First-principles data

DFT-LDA gives the Ag-Al compound Ag2Al5 [C2/m, monoclinic] a density of states N(E) averaged over approximately EF ± 0.2 eV of 0.374 states/eV per atom. DFT (PBEsol) predicts that the Cr-Mn-Pt compound CrMn2Pt [Fm-3m, cubic] (on the lattice of CrMn2Co) (remark: doubtful) has a density of states N(E) averaged over approximately EF ± 0.2 eV of 1.115 states/eV per atom, a Fermi velocity averaged over the Fermi surface of 2.453 10⁵ m/s, a spin polarization around the Fermi energy of -5.88 %, a Voigt–Reuss–Hill shear modulus of 59.12 GPa, an E_Hill of 167.7 GPa and a single-crystal elastic constant C11 of 357.1 GPa. optB88-vdW predicts that the Cu-Sn-Bi compound CuSnBi [P6_3mc, hexagonal] has a density of states N(E) averaged over approximately EF ± 0.2 eV of 0.426 states/eV per atom. MS1 gives molybdenum phosphide [P-6m2, hexagonal] (+1% biaxial strain in the (11-20) plane) a density of states N(E) averaged over approximately EF ± 0.2 eV of 0.373 states/eV per atom, a Fermi velocity averaged over the Fermi surface of 6.403 10⁵ m/s, a strain energy per atom of 4.081 meV/atom and a mean biaxial stress (tension positive) of 4.749 GPa.